Mg₃N₄SnSr in No. 8; r2SCAN; largest electro-optic tensor element r_ij 6.65 pm/V; maximum n³r 90.6 pm/V; max. EO figure of merit n³r/ε_r (ε_r parallel to the field) 5.58 pm/V
Li₂O₆TeZr in No. 146; r2SCAN; largest electro-optic tensor element r_ij 4.64 pm/V; maximum n³r 38.2 pm/V; max. EO figure of merit n³r/ε_r (ε_r parallel to the field) 1.43 pm/V
C₂₄H₂₀BNa in No. 121; r²SCAN and r²SCAN+rVV10; largest electro-optic tensor element r_ij 0.17 pm/V; maximum n³r 0.82 pm/V; max. EO figure of merit n³r/ε_r (ε_r parallel to the field) 0.27 pm/V
InNbTeO5(TeO3) in Pca21; r2SCAN; largest electro-optic tensor element r_ij 11.1 pm/V; maximum n³r 122 pm/V; max. EO figure of merit n³r/ε_r (ε_r parallel to the field) 3.36 pm/V
GaInS₂Se₂Zn in No. 5; r2SCAN; largest electro-optic tensor element r_ij 3.97 pm/V; maximum n³r 59.6 pm/V; max. EO figure of merit n³r/ε_r (ε_r parallel to the field) 6.15 pm/V
GeIn₂Te₄ in No. 82; r²SCAN and r²SCAN+rVV10; largest electro-optic tensor element r_ij 27.8 pm/V; maximum n³r 991 pm/V; max. EO figure of merit n³r/ε_r (ε_r parallel to the field) 44.3 pm/V
GeHgSe in No. 31; r²SCAN and r²SCAN+rVV10; largest electro-optic tensor element r_ij 8.35 pm/V; maximum n³r 460 pm/V; max. EO figure of merit n³r/ε_r (ε_r parallel to the field) 18.6 pm/V
BaO₄SiSr in No. 19; r2SCAN; largest electro-optic tensor element r_ij 0.43 pm/V; maximum n³r 2.49 pm/V; max. EO figure of merit n³r/ε_r (ε_r parallel to the field) 0.18 pm/V
defect chalcopyrite HgGa2S4 in I-4; r2SCAN; largest electro-optic tensor element r_ij 5.87 pm/V; maximum n³r 87.5 pm/V; max. EO figure of merit n³r/ε_r (ε_r parallel to the field) 7.80 pm/V
O₁₁Pb₉Ti in No. 75; r²SCAN and r²SCAN+rVV10; largest electro-optic tensor element r_ij 0.63 pm/V; maximum n³r 9.07 pm/V; max. EO figure of merit n³r/ε_r (ε_r parallel to the field) 0.80 pm/V
Cu₂La₂O₂SSe in No. 99; r2SCAN; largest electro-optic tensor element r_ij 1.69 pm/V; maximum n³r 29.2 pm/V; max. EO figure of merit n³r/ε_r (ε_r parallel to the field) 1.34 pm/V
ScP3O9 in Cc; r2SCAN; largest electro-optic tensor element r_ij 1.11 pm/V; maximum n³r 4.64 pm/V; max. EO figure of merit n³r/ε_r (ε_r parallel to the field) 0.73 pm/V